Calculated properties

r²SCAN run on W5RuIr4 in P4/mmm, (110) surface, 7.8 Å film finished: average nearest-neighbour interatomic distance = 2.646 Å, slab thickness between the outermost nuclei = 5.875 Å, separation of the closest pair of atoms = 2.589 Å
r²SCAN run on CaCu4Zn4 (101) surface in I4/m, 3.8 Å slab finished: average nearest-neighbour interatomic distance = 2.468 Å, slab thickness between the outermost nuclei = 2.468 Å, separation of the closest pair of atoms = 2.368 Å
r²SCAN run on YTaGe in P4/nmm, on the lattice of YZrGe finished: average nearest-neighbour interatomic distance = 2.913 Å, mean Ta-site bond distance (CN = 8) = 2.900 Å
r²SCAN run on Y2C electride, ε_biax = +1.6% in the (0001) plane, all other strains zero finished: average nearest-neighbour interatomic distance = 2.510 Å, shortest C–X distance (X in the first shell) = 2.510 Å, longest C bond length in the first coordination shell = 2.510 Å
HSE06 run on Cs2CuBrCl6 in I4/mmm, +1.5% shear, axes [001] and [100] finished: average nearest-neighbour interatomic distance = 2.565 Å, shortest Cs–X distance (X in the first shell) = 3.843 Å, longest Cs bond length in the first coordination shell = 3.944 Å
r2SCAN+D3(BJ) run on 1T-HfTe2 in P-3m1, +2.4% shear, axes [11-20] and [0001] finished: average nearest-neighbour interatomic distance = 2.874 Å, shortest Te–X distance (X in the first shell) = 2.874 Å, longest Te bond length in the first coordination shell = 2.880 Å
r²SCAN run on KAgTiF6 in P312, in the KAgZrF6 lattice finished: average nearest-neighbour interatomic distance = 2.051 Å, mean Ti-site bond distance (CN = 6) = 1.883 Å
PBEsol run on Sr4Sb2O in I4mm, on the lattice of Sr4Bi2O finished: average nearest-neighbour interatomic distance = 2.871 Å, mean Sb-site bond distance (CN = 9) = 3.491 Å